DFT results

[r2SCAN] Ca3Pt4Si4 (space group Immm), (010) surface, ending in Ca3Pt4Si4 over Ca3Pt4Si4: work function = 3.88 eV
[HSE06] RbK2CeF8 (space group I-4m2): theoretical band gap = 0.20 eV
[r2SCAN] Pu2Ti2O5Se2 (space group I4/mmm): field gradient Vzz (Ti) = 2.32 ×10²¹ V/m², field gradient's asymmetry (Ti) = 0.00, quadrupole coupling size (Ti) = 13.9 MHz, highest NQR line (Ti) = 2.97 MHz, field gradient Vzz (Se) = 2.82 ×10²¹ V/m², field gradient's asymmetry (Se) = 0.00
[r2SCAN+D4] AuGeTe (space group Pmn21): bulk modulus = 35 GPa
[r2SCAN+rVV10] C10H16CuIN4Se2 (space group C2/c): volume = 11.5 Å³ per atom
[r2SCAN with HSE06's shift] As–Te–Se glass (29 at.% As, 18 at.% Te and 53 at.% Se) (remark: a learned potential made the glass): refractive index at 1550 nm = 3.231
[PBEsol + SOC] Bi2InSe4 (space group R-3m): plasma energy (a) = 3.3 eV, plasma energy (c) = 3.5 eV
[r2SCAN+rVV10] C18H14CuN8 (space group P-1): shear modulus = 3.7 GPa, Young's modulus = 10.0 GPa, Poisson ratio = 0.35, density = 1.55 g/cm³, hydrostatic bulk modulus = 8.4 GPa, universal anisotropy index = 12
[r2SCAN] Ti5NbZn2 (space group I4/mmm): magnetic moment = 0.36 μB per atom
[HSE06] LiPrGe (space group P-62m): undoped conductivity over relaxation time (600 K) = 9.2 ×10¹⁸ per Ω m s, undoped conductivity over relaxation time (900 K) = 15 ×10¹⁸ per Ω m s
[r2SCAN+rVV10] α-magnesium dichloride (space group R-3m): mean phonon frequency (Mg) = 246 cm-1, mean phonon frequency (Cl) = 184 cm-1
[PBEsol] Ga3N2As (space group P3m1): lowest optical phonon at the zone centre (negative if imaginary) = 36.41 cm⁻¹
[r2SCAN] Sr2Fe3O3Se2 (space group Pbam): elastic constant (C44) = 55.0 GPa, elastic constant (C55) = 67.8 GPa, elastic constant (C66) = 36.9 GPa
[r2SCAN] Ba5Si6 (space group Cmmm): volume = 29.7 Å³ per atom
[HSE06] Cu3O2(AsF6) (space group C2/m): theoretical least direct gap = 0.46 eV
[WC] BaAuInGe2 (space group I4mm), at the lattice parameters of BaAuAlGe2: density of states within about 0.2 eV of the Fermi level = 0.342 states/eV per atom
[r2SCAN] BaCuP (space group P-6m2): mean electronic permittivity = 11.35
[r2SCAN] Ca2Cu3ZnGa4 (space group P-4m2): plasma frequency = 6.22 eV, rms Fermi velocity = 8.03 ×10⁵ m/s, resistivity times mean free path = 10.6 ×10⁻¹⁶ Ω m², lowest plasma frequency = 5.64 eV, highest plasma frequency = 6.49 eV, resistivity times mean free path along best axis = 9.34 ×10⁻¹⁶ Ω m²
[r2SCAN] HfSi on Si(111), with segregated Y: interface energy = 0.40 J/m²
[r2SCAN+U+rVV10] TlMoBr6 (space group P-1): field gradient Vzz (Tl) = -10.3 ×10²¹ V/m², field gradient's asymmetry (Tl) = 0.65
[HSE06] Li2PdO2 (space group Immm), substitutional Mg impurity at the Li site (remark: further charges may be stable): transition level above valence band (+1/0) = 2.31 eV, transition level below conduction band (+1/0) = 0.89 eV
[r2SCAN+rVV10] Ba3AlP3 (space group Cmce): bulk over shear modulus = 2.17, longitudinal sound speed = 4.18 km/s, transverse sound speed = 2.23 km/s, mean sound speed = 2.49 km/s, Debye temperature = 238 K, minimum lattice thermal conductivity = 0.50 W/(m K)
[r2SCAN] W4Cr2Al3C3 (space group C2/c): sizes of spin moments (with spin-orbit coupling, Cr) = 2.11 μB, net spin moment (with spin-orbit coupling) = 4.33 μB per formula unit
[LDA] In6BiSb2Te2Se (space group C2/m): density of states within about 0.4 eV of the Fermi level = 0.407 states/eV per atom